{"formula": "monoclinic Sr2Au4ZnAgAl4", "sg": "C2/m, #12", "case": "external pressure of 2 GPa", "xc": "BEEF-vdW", "volume [Å³ per atom]": 21.2}
{"formula": "chalcopyrite CdSiSb2", "xc": "HSE06+D3", "volume [Å³ per atom]": 28.8}
{"formula": "TiNbS3Se", "sg": "Cm", "xc": "r2SCAN+rVV10", "volume [Å³ per atom]": 20.0}
{"formula": "triclinic Li4Cr3(CO3)6", "sg": "P-1, #2", "xc": "r2SCAN+U", "volume [Å³ per atom]": 9.8}